orthorhombic HfIrSi (space group Pnma) / r2SCAN meta-GGA / volume of the unit cell (Z = 4) 188.3 Å³
Zr2TaCu3 (space group P4/mmm) / EAM (force field) / volume of the unit cell 93.76 Å³ / number of formula units Z 1 / volume per atom 15.63 Å³
tetragonal AuBa2O4 (space group I4/mmm) / SevenNet-l3i5 (machine-learned potential) / volume of the conventional unit cell (14 atoms) 240.7 Å³
monoclinic Co3Mn5O9 (space group P21) / r2SCAN+U / cell volume 403.6 Å³ / number of formula units Z 2 / volume per atom 11.87 Å³